Q: What does r2SCAN give for YIr2Al4 (Pnma)?
A: The Fermi-level density of states g(EF) in the presence of SOC is 0.50 per eV per atom and the E_coh with spin-orbit coupling is 5.32 eV per atom.

Task: estimate the r2SCAN result for LaPt4Ga (P-6m2).
Answer: Fermi-level density of states g(EF) in the presence of SOC 0.48 per eV per atom

Q: What does r2SCAN give for rhombohedral Sc3ZrIr4 (No. 166)?
A: The Fermi-level density of states g(EF) in the presence of SOC is 0.50 per eV per atom and the E_coh with spin-orbit coupling is 6.44 eV per atom.

Task: estimate the r2SCAN result for hexagonal Co3Ir (No. 194).
Answer: Fermi-level density of states g(EF) in the presence of SOC 0.77 per eV per atom and E_coh with spin-orbit coupling 5.05 eV per atom

Task: estimate the r2SCAN result for orthorhombic Mn3Pd4Pt (No. 65).
Answer: Fermi-level density of states g(EF) in the presence of SOC 0.40 per eV per atom

Q: What does r2SCAN give for monoclinic In15SnO24 (No. 5)?
A: The Fermi-level density of states g(EF) in the presence of SOC is 0.03 per eV per atom.

Task: estimate the r2SCAN result for orthorhombic Ta2VRu5 (No. 55).
Answer: Fermi-level density of states g(EF) in the presence of SOC 0.36 per eV per atom and E_coh with spin-orbit coupling 6.66 eV per atom

Q: What does r2SCAN give for orthorhombic PtAs2 (No. 58)?
A: The Fermi-level density of states g(EF) in the presence of SOC is 0.09 per eV per atom.